First-principles data

triclinic ZnInSn [No. 2]
functional: DFT-r2SCAN
ρ × λ (worst axis): 12.0 ×10⁻¹⁶ Ω m²

La5AlSi2 [I4/mcm]
functional: DFT-r2SCAN
ρ × λ (worst axis): 40.7 ×10⁻¹⁶ Ω m²
transport spin polarization P_t: 23 %

Ca6Au2N [P21/c]
functional: DFT-r2SCAN
ρ × λ (worst axis): 38.8 ×10⁻¹⁶ Ω m²

monoclinic Dy3Co2Ge4 [No. 12]
functional: DFT-r2SCAN
ρ × λ (worst axis): 47.2 ×10⁻¹⁶ Ω m²

tetragonal Fe2RhCu [No. 123]
functional: DFT-r2SCAN
ρ × λ (worst axis): 8.89 ×10⁻¹⁶ Ω m²
transport spin polarization P_t: 41 %

LaIr4In6 [I-42m]
functional: DFT-r2SCAN
ρ × λ (worst axis): 35.9 ×10⁻¹⁶ Ω m²

monoclinic Sc4FeIn [No. 15]
functional: DFT-r2SCAN
ρ × λ (worst axis): 31.9 ×10⁻¹⁶ Ω m²
transport spin polarization P_t: -33 %

Nb2WO7F [Cmmm]
functional: r2SCAN+U
ρ × λ (worst axis): 245 ×10⁻¹⁶ Ω m²